{"formula": "triclinic C6H12N4OS", "sg": "P-1", "xc": "r²SCAN+rVV10", "bulk/shear modulus ratio": 2.12, "longitudinal acoustic velocity [km/s]": 4.31, "sound velocity v_T (shear mode) [km/s]": 2.32, "mean sound velocity v_m [km/s]": 2.59, "Debye temperature [K]": 372, "minimum phonon thermal conductivity [W/(m·K)]": 1.2}
{"formula": "trigonal manganese niobium oxide (Mn3Nb6O11)", "sg": "P-3m1", "xc": "r²SCAN+U", "maximum phonon wavenumber [cm^-1]": 693, "arithmetic mean of the phonon frequencies [cm^-1]": 338, "Debye characteristic temperature from the first moment of the phonon spectrum [K]": 649, "width of the largest phonon bandgap [cm^-1]": 0, "zero-point energy (ZPE) [meV/atom]": 63.0, "specific heat at constant volume at 298 K [J/(g K)]": 0.438}
{"formula": "monoclinic Al4Mn13Sb2Si2O28", "sg": "C2/m", "xc": "r²SCAN+U", "energy to create one oxygen vacancy on a crystal facet [eV]": 5.74}
{"formula": "CdCl2-type nickelous chloride", "lab value": "formation enthalpy -75.5 kcal/mol (298 K)", "xc": "revPBE", "remark": "it relaxed far from the starting structure", "E_form [eV/atom]": -0.61}
{"formula": "tetragonal Zr-Ti-Zn compound Zr4TiZn3", "sg": "P4/mmm", "xc": "r2SCAN", "elastic tensor component C11 [GPa]": 137, "elastic tensor component C12 [GPa]": 90.7, "elastic tensor component C13 [GPa]": 94.9, "elastic tensor component C33 [GPa]": 128, "elastic tensor component C44 [GPa]": 61.5, "elastic tensor component C66 [GPa]": 53.8}
{"formula": "rhombohedral Fe-Co compound Fe4Co3", "sg": "R-3m", "xc": "r²SCAN, Reuss's bound at 300 K", "B_R (300 K, r2SCAN) [GPa]": 191.8}
{"formula": "film of triclinic HfZrO4(001) [baddeleyite (001)] on cubic HfO2(110)", "xc": "r²SCAN+rVV10", "interface separation energy [J/m²]": 2.25, "shortest nearest-neighbor distance across the interface [angstrom]": 1.93, "interfacial dipole energy [eV]": 1.56}
{"formula": "orthorhombic calcium tin oxide (CaSn2O4)", "sg": "Imma", "xc": "r2SCAN", "B_0 [GPa]": 77}
{"formula": "orthorhombic Al3Ir2NiTi2Sc", "sg": "Amm2", "xc": "r2SCAN", "number of 3d electrons per scandium atom in filled states": 1.9, "centroid of the occupied Sc 3d PDOS (E_F = 0) [eV]": -2.33, "number of 3d electrons per titanium atom in filled states": 2.8, "centroid of the occupied Ti 3d PDOS (E_F = 0) [eV]": -2.18, "number of 3d electrons per nickel atom in filled states": 8.9, "centroid of the occupied Ni 3d PDOS (E_F = 0) [eV]": -2.26}
{"formula": "orthorhombic GaTeCl", "sg": "Pnnm", "case": "native tellurium interstitial", "xc": "r²SCAN+rVV10 with HSE06 band edges", "remark": "further charges may be stable", "(+1/0) defect level above the top of the valence band [eV]": 0.81, "donor ionization energy (+1/0) [eV]": 2.22, "(0/-2) defect level above the top of the valence band [eV]": 2.38, "(0/-2) defect level below the bottom of the conduction band [eV]": 0.65}
{"formula": "Gd2RuO6", "sg": "C2/c", "xc": "r2SCAN", "elastic tensor component C46 [GPa]": 11.7}
{"formula": "orthorhombic HfGeS4", "sg": "Cmc21", "xc": "HSE06", "calculated direct band gap [eV]": 1.62, "calculated band gap including spin-orbit coupling [eV]": 1.51, "calculated SOC-corrected minimum direct gap [eV]": 1.62}
{"formula": "triclinic AuSeO3Cl", "sg": "P-1", "case": "native gold interstitial, in equilibrium with the phases into which the crystal would decompose", "xc": "r²SCAN+rVV10 with HSE06 band edges", "remark": "further charges may be stable", "charge-state +1 formation energy (E_F at the VB maximum) [eV]": -1.10}
{"formula": "MnGe", "sg": "P213", "case": "at 15 GPa", "xc": "HSE06", "remark": "doubtful", "minimum optical phonon frequency ω_min at the Γ point (imaginary modes negative) [cm^-1]": 102.8}
{"formula": "tetragonal La-Pt-Zn-Sn compound La2Pt4Zn3Sn", "sg": "P-4m2", "xc": "r2SCAN", "DOS at E_F [per eV per atom]": 0.57}
{"formula": "CsLiFe2Cl6", "sg": "P1", "xc": "r²SCAN+U+rVV10", "magnetic ordering temperature in the mean-field approximation [K]": 23, "asymptotic Curie temperature [K]": -24, "width of the magnon spectrum [meV]": 3.0, "highest magnon speed [km/s]": 1.4}
{"formula": "BaCN2", "sg": "R-3c", "xc": "r2SCAN", "DOS effective mass m_d* of the conduction band [m_e]": 0.84, "300 K effective density of conduction-band states N_C [cm^-3]": 1.9e+19, "energy distance from the lowest conduction band to the next [eV]": 1.55, "valence-band hole effective mass [m_e]": 2.4, "hole density-of-states effective mass [m_e]": 5.1, "effective valence band density of states (300 K) [cm^-3]": 2.9e+20}
{"formula": "monoclinic ordered CdGeAs1.5P0.5", "sg": "C2", "xc": "DD-r²SCANH with spin-orbit coupling", "calculated band gap [eV]": 0.75}
{"formula": "film of scheelite CaWO4(001) on rhombohedral InF3(10-14)", "xc": "r²SCAN+rVV10", "interface separation energy [J/m²]": 1.13, "shortest nearest-neighbor distance across the interface [angstrom]": 2.15, "interfacial dipole energy [eV]": -1.58}
{"formula": "trigonal SiP2O6F2", "sg": "P-3", "xc": "SevenNet-0+D3(BJ) (machine-learned potential)", "G_H [GPa]": 29.52, "Young's modulus E in the Hill approximation [GPa]": 63.33, "elastic stiffness constant C11 [GPa]": 132.0, "elastic stiffness constant C12 [GPa]": -4.14, "elastic stiffness constant C13 [GPa]": 9.21, "elastic stiffness constant C33 [GPa]": 15.88}
{"formula": "amorphous silicon aluminum oxynitride (Si0.72Al0.28O1.519N0.227)", "xc": "r2SCAN", "remark": "a learned potential made the glass", "formation energy per atom (ΔE_f) [eV/atom]": -2.657}
{"formula": "orthorhombic Ru-Mo-Al compound RuMo2Al", "sg": "Ama2", "xc": "PBEsol", "minimum optical phonon frequency ω_min at the Γ point (imaginary modes negative) [cm^-1]": 118.8, "electron-phonon coupling parameter": 0.602, "electron mean free path at room temperature [nm]": 3.520}
{"formula": "tetragonal InCuGeSe4", "sg": "I-4", "xc": "r²SCAN and r²SCAN+rVV10", "high-frequency relative permittivity": 8.48, "ionic contribution to the dielectric constant": 2.59, "refractive index": 2.91, "optical anisotropy Δn": 0.051, "optical reflectivity at photon energies below E_g": 0.239, "electronic polarizability [Å³ per formula unit]": 30.0}
{"formula": "diamond-cubic carbon", "case": "silver interstitial migration, q=0, unpaired electrons: 3", "xc": "HSE06", "remark": "If the spin changes on the way, to 1 unpaired electrons, the barrier in r2SCAN could be as low as 4.51 eV; If the spin changes on the way, to 1 unpaired electrons, the barrier in HSE06 could be as low as 4.36 eV", "E_mig for diffusion in three dimensions [eV]": 6.07}
{"formula": "Cs3Ba2US6", "sg": "C2/m", "xc": "r²SCAN+rVV10", "site-resolved magnetic moment (U) [μ_B]": 1.21}
{"formula": "triclinic ordered AgIn0.5Ga0.5Se0.5Te1.5", "sg": "P1", "xc": "HSE06", "first-shell Ga bond distance (max.) [angstrom]": 2.643}
{"formula": "orthorhombic cesium gold mercury selenide (CsAuHgSe2)", "sg": "Cmme", "xc": "r2SCAN", "volume per atom [Å³/atom]": 32.2}
{"formula": "orthorhombic Rh-Ga compound RhGa2", "sg": "Cmcm", "xc": "r2SCAN", "plasma energy ħω_p [eV]": 4.14, "RMS Fermi velocity [×10⁵ m/s]": 5.81, "bulk resistivity × electron mean free path [×10⁻¹⁶ Ω m²]": 18.7, "smallest intraband plasma frequency [eV]": 2.73, "plasma frequency along the direction where it is highest [eV]": 5.87, "ρλ product along the best axis [×10⁻¹⁶ Ω m²]": 10.2}
{"formula": "Ca2Ag", "sg": "P-62m", "xc": "SCAN", "remark": "doubtful: it includes the strain energy of another functional's geometry", "energy relative to the I4/mcm phase [meV/atom]": -15.14}
{"formula": "tetragonal rubidium osmium oxide (Rb4OsO4)", "sg": "I4/m", "xc": "r2SCAN", "EFG tensor eigenvalue V_zz for Rb [×10²¹ V/m²]": 6.29, "asymmetry parameter of the electric field gradient at Rb": 0.02, "magnitude of e²qQ/h at the Rb site [MHz]": 20.3, "highest zero-field quadrupole resonance frequency of the Rb nuclei [MHz]": 10.1, "EFG tensor eigenvalue V_zz for O [×10²¹ V/m²]": -2.22, "asymmetry parameter of the electric field gradient at O": 0.94}
{"formula": "orthorhombic Sr-Pd-Cu compound SrPdCu", "sg": "Imma", "xc": "r2SCAN", "elastic tensor component C11 [GPa]": 112, "elastic tensor component C12 [GPa]": 47.6, "elastic tensor component C13 [GPa]": 66.3, "elastic tensor component C22 [GPa]": 125, "elastic tensor component C23 [GPa]": 53.6, "elastic tensor component C33 [GPa]": 105}
{"formula": "tetragonal NdHO (neodymium hydride oxide)", "sg": "P4/nmm", "xc": "r2SCAN", "remark": "4f levels left out", "E_hull [meV/atom]": 25, "theoretical density [g/cm^3]": 6.17}